Computed values

Compound	Space group	Functional	Remark	Result
intermetallic Re₂AgGa	P4/mmm, #123	r2SCAN meta-GGA	-	conventional cell volume 59.77 Å³; number of formula units Z 1
Ti5V2N8	I4/mmm	r2SCAN meta-GGA	-	unit cell volume 291.3 Å³; number of atoms in the cell 30
NaIBr₂	P6₃/mmc, #194	PET-OMat-S (machine-learned potential)	-	volume of the conventional unit cell 317.9 Å³; number of atoms in the cell 8
WTaTe4	P-3m1	rVV10	-	unit-cell volume (Z = 2) 329.4 Å³
indium gallium aluminum phosphide (InGaAlP₃)	P3m1, #156	GGA-PBEsol	-	volume of the conventional unit cell (6 atoms) 131.5 Å³
Hg4C4PN7	P1	rVV10	-	unit-cell volume (Z = 1) 275.7 Å³
ZrTi3H4	Cmmm	r2SCAN meta-GGA	-	volume of the unit cell 171.5 Å³; number of formula units Z 2
LiInO2	R-3m	GGA-PBEsol	-	conventional cell volume (hexagonal axes) 130.6 Å³; number of formula units Z 3; volume per atom 10.88 Å³
Rb₂LiIrI₅Br	Cm, #8	GGA-PBEsol	-	volume of the conventional unit cell (20 atoms) 717.1 Å³
Zn₂TeS	I-42d, #122	HSE06 hybrid DFT	-	conventional cell volume 385.4 Å³; number of formula units Z 4; volume per atom 24.09 Å³
manganese scandium iron oxide (MnSc₂FeO₆)	R-3, #148	r2SCAN meta-GGA	not the ground state	conventional cell volume (hexagonal axes, Z = 3) 320.5 Å³
titanium platinum silicide (TiPtSi)	Pnma, #62	TM	-	unit cell volume 174.9 Å³; number of atoms in the cell 12